At the r²SCAN level, Si5Sr4Zn3 (P-6m2, hexagonal) shows a g(EF) of 0.30 per eV per atom.